r²SCAN gives tetragonal HfRh$_5$Ga$_4$ (#123) a gallium 4p occupation number per atom of 2.1 and a band center ε_4p − E$_F$ of occupied Ga states of -4.70 eV.
r²SCAN gives orthorhombic Ir$_5$In$_6$ (#71) a ρλ figure of merit along the worst transport axis of 35.2 ×10⁻¹⁶ Ω m².
r²SCAN gives the (001) tetragonal BaFe$_2$P$_2$ surface (#139) (outermost layer a half layer of Ba, subsurface P) a sphere-integrated magnetic moment of the topmost iron atoms of 2.59 μB.
r2SCAN+U shifted to the HSE06 gap predicts that rhombohedral RbUCl$_6$ (#166) has a zero-frequency electronic refractive index of 1.78, a clamped-ion dielectric permittivity ε(∞) of 3.16, a real part of the complex refractive index at 589 nm of 1.83, a long-wavelength birefringence of 0.023, a Δn at 589 nm of 0.026 and an Abbe no. of 19.
r2SCAN with spin–orbit coupling gives tetragonal Mn$_6$GeSi (#123) a magnetocrystalline anisotropy coefficient of 1.49 MJ/m³, a magnetic hardness parameter of 5.21, an upper bound on (BH)_max of 14 kJ/m³ and a total spin magnetisation (μ₀M_spin) of 0.26 T.
r²SCAN gives tetragonal LaRhPtAl$_2$ (#129) an interband imaginary permittivity ε″ at 0.5 eV of 58, an interband imaginary permittivity ε″ at 0.75 eV of 51, an interband imaginary permittivity ε″ at 1 eV of 46, an interband imaginary permittivity ε″ at 1.25 eV of 30, an interband imaginary permittivity ε″ at 1.5 eV of 22 and an interband imaginary permittivity ε″ at 2 eV of 16.
r²SCAN predicts that rhombohedral La$_3$Ni$_7$Zn$_2$ (#166) has an average Bader volume of La of 20.0 Å³, an average Bader volume of Ni of 14.6 Å³ and an average Bader volume of Zn of 13.3 Å³.
r2SCAN+rVV10 gives monoclinic RbAuBr$_2$Cl (#12) a density of states effective mass for electrons of 0.90 m_0, a CB effective density of states at 300 K of 2.1e+19 cm⁻³, an energy of the next conduction band above the lowest one of 3.21 eV, a hole effective mass m$_h$* of 0.27 m_0, a hole DOS mass m$_{dh}$ of 0.69 m_0 and an effective DOS N$_v$ (T = 300 K) of 1.4e+19 cm⁻³.
LAK predicts that trigonal Sc$_2$BiSb (#156) (2/2 superlattice) (remark: doubtful: it includes the strain energy of another functional's geometry) has a ΔE$_f$ of -0.76 eV per atom.
r2SCAN+U gives inverse trirutile Cr2WO6 (P42/mnm) a shear modulus of elasticity of 115 GPa, an elastic modulus (E) of 296 GPa, a Poisson's ratio of 0.29, a crystal density of 6.81 g/cm^3, a B of 232 GPa and a universal anisotropic index of 1.7. Experimentally, it has a density of 6680 kg/m³.
r2SCAN+rVV10 predicts that orthorhombic LaPoI (#59) has an in-plane electron effective mass of 1.1 m_0, a density of states effective mass for electrons of 2.6 m_0, a CB effective density of states at 300 K of 1.1e+20 cm⁻³, an energy of the next conduction band above the lowest one of 0.00 eV, a hole effective mass m$_h$* of 0.83 m_0 and an in-plane hole effective mass m*$_h$,∥ of 0.59 m_0.
r2SCAN+rVV10 gives monoclinic Cs$_4$Te$_2$Se$_3$S (#6) a volume per atom of 37.4 A^3/atom.
r²SCAN predicts that the (30$\bar{3}$2) trigonal LiMgAlH$_6$ surface (#150) has a specific surface energy of 0.63 J/m².
r2SCAN and r2SCAN+rVV10 predicts that triclinic SeF (#1) has a highest linear electro-optical (Pockels) coefficient of 10.7 pm/V, a largest EO figure of merit n³r of 138 pm/V and a maximum electro-optic figure of merit n³r/ε (ε along the field) of 19.8 pm/V.
HSE gives the (100) monoclinic Tl$_5$BiTe$_4$ surface (#12) (d$_{slab}$ = 9.6 Å) a specific surface energy of 0.08 J/m².
r2SCAN+rVV10 gives rhombohedral Tb$_7$CoI$_{12}$ (#148) a 15 component of the elastic stiffness tensor in Voigt notation of -0.6 GPa.
r2SCAN shifted to the HSE06 gap gives monoclinic NaNb$_3$Te$_4$O$_{16}$ (#11) an absorption threshold for vertical transitions at α = 1 μm⁻¹ of 3.70 eV, a calculated absorption onset relative to the band gap of 0.50 eV, an absorption threshold for vertical transitions at α = 10 μm⁻¹ of 4.23 eV, a direct absorption coefficient at 589 nm of 0.00 per μm and a η$_{max}$ of an ideal 0.5 μm thick solar cell (direct transitions only) of 1.1 %.
r²SCAN predicts that LiSrB3S6 (Cc) has a hole effective mass along a* of 1.4 m_0, a hole mass along the b-axis of 2.8 m_0 and an effective mass of holes in the c direction of 12 m_0.
HSE gives the $\mathrm{V_{S}}$–$\mathrm{Nb_{W}}$ complex in tungstenite (tungsten disulfide) (#194) an E$_b$ (> 0 is attractive) for ($\mathrm{Nb_{W}}$-$\mathrm{V_{S}}$)′ from $\mathrm{Nb_{W}}$′ + $\mathrm{V_{S}}^{×}$ of 0.09 eV.
HSE06 with spin–orbit coupling gives SrSe2 (I4/mcm) a 900 K thermoelectric power (TEP) without doping of -67 uV/K.
r²SCAN gives Sr3ZrSe5 (P-6m2) a magnetization M of 0.00 μB per atom.
r²SCAN predicts that Y6GaP2S3 (C2/m) has a mean ε2 over 800–2500 nm (interband only, no Drude term) of 15.
HSE predicts that hexagonal-diamond Ge (P63/mmc) has a calculated largest gap near E$_F$ of 0.563 eV and a calculated electronic gap between occupied and empty levels of 0.563 eV.
r²SCAN predicts that monoclinic CdSnSiO$_5$ (#15) (-1.6% [001] uniaxial strain) has an E$_{strained}$ − E$_{unstrained}$ of 1.845 meV/atom and a tension-positive uniaxial stress of -3.050 GPa.
r²SCAN gives orthorhombic Sc$_2$MgMo (#47) a density of states at the Fermi energy of 1.07 per eV per atom.
r2SCAN+rVV10 predicts that Cmcm NiB(110) on P6322 CaTa4O11(10-12) has a minimum distance across the interface d$_{min}$ of 1.43 Å.
r²SCAN predicts that rhombohedral ZrNb$_4$Al$_2$C$_3$ (#166) has a magnetization M of 0.00 μB per atom.
r²SCAN gives the (111) orthorhombic YbCoGe$_2$ surface (#63) (spin-unpolarized) a specific surface energy of 1.21 J/m².
r2SCAN+U gives triclinic BaCuP$_2$O$_7$ (#2) a magnitude of the Cu quadrupole coupling constant of 98.3 MHz and a highest NQR transition frequency for Cu of 49.2 MHz.
r2SCAN+rVV10 predicts that monoclinic MnPS$_3$(001)/hexagonal perovskite Ba$_5$Nb$_4$O$_{15}$(0001) has a work of interfacial separation of 0.374 J/m², a minimum distance across the interface d$_{min}$ of 3.49 Å and an interfacial dipole energy of 0.153 eV.
HSE gives P on Ge's site in amorphous GeO2 (mean over sites) (remark: this method missed its lab check; a learned potential made the glass; only 2 of 6 sites gave a value) a vertical level position in the gap measured from E$_V$, charge change 0 to +1 of 1.52 eV, a vertical CTL (0 → +1) depth from the CBM of 3.63 eV, a vertical level position in the gap measured from E$_V$, charge change 0 to -1 of 5.46 eV and a vertical CTL (0 → -1) depth from the CBM of -0.31 eV.
r2SCAN+rVV10 gives monoclinic PrYCl$_3$ (#12) (remark: 4f levels left out) an energy above hull (E$_{hull}$) of 4 meV/atom and a crystal density of 4.08 g/cm^3.